Crystal; Space group; Case; experimental value; Method; Remark; Result
Mn2Rh2O7; Fd-3m; -; -; r2SCAN+U; -; "permittivity at 633 nm (ε1) -0.77; permittivity at 633 nm (ε2) 5.1"
Pd5BiSe2; I4/mmm; two-dimensional crystal, 2L; -; r2SCAN+D3(BJ); -; cleavage energy 0.70 J/m2
calcium scandate; Cmcm; La replacing Ca (La_Ca), at the chemical potential limit most favorable to the defect; -; r2SCAN with HSE06 band edges; further charges may be stable; formation energy with Fermi level in mid gap -1.75 eV
TaWMo; -; thin film exposing the (100) face, ~13 Å thick, outermost Mo replaced by Co; -; DFT-r2SCAN; -; work function 3.89 eV
InGa2AlO6; C2/c; -; -; DFT-PBEsol; -; volume 11.1 Å³/atom
brucite magnesium hydroxide; -; -; bulk modulus 39.6 GPa (brucite); RPBE, Reuss's bound, as under hydrostatic pressure; it relaxed far from the starting structure; bulk modulus 2 GPa
8H hexagonal barium manganite; -; -; -; DFT-HSE06; -; "free path beyond which half of the heat is carried at 300 K by the Boltzmann equation in HSE06 15.7 nm; share of the heat-carrying phonons' scattering that is by four-phonon collisions at 300 K by the Boltzmann equation in HSE06 9.1 %"
cubic LaAlO3(110) with a SrTiO3(110) overlayer; -; -; the interface of SrTiO3 with LaAlO3: valence band offset 0.15 eV (LaAlO3's edge is the higher); r2SCAN+rVV10 with HSE06 band edges; -; "valence offset (film less substrate) 0.03 eV; conduction offset (film less substrate) -1.50 eV"
Ta2MoO8; Cmm2; sheared by +4.5% between the [010] and [001] axes; -; DFT-PBEsol; doubtful: the cells may differ in a second way, such as a distortion that only some of them made, so their differences needn't come from the stated change; mean electron mass 0.65 m_e
aluminum barium lanthanum silicon oxide glass (Ba/(Al+Ba+La+Si) = 0.3, La/(Al+Ba+La+Si) = 0.28, Si/(Al+Ba+La+Si) = 0.08); -; -; -; r2SCAN+rVV10; a learned potential made the glass; "electronic dielectric constant 3.32; static dielectric constant 15.7"
Gd2HfO5; Cmcm; -; -; DFT-r2SCAN; -; "shear modulus 44.7 GPa; Young's modulus 122 GPa; Poisson ratio 0.36; density 7.42 g/cm³; hydrostatic bulk modulus 148 GPa; universal anisotropy index 3.1"
CBrN; I4mm; under 2 GPa; -; r2SCAN+D3(BJ); -; "onset of strong absorption (10 per μm) 6.097 eV; reflectance at 589 nm 8.312 %; refractive index at 589 nm 1.810; extinction coefficient at 589 nm 0.000; refractive index at 193 nm 3.383; extinction coefficient at 193 nm 1.132"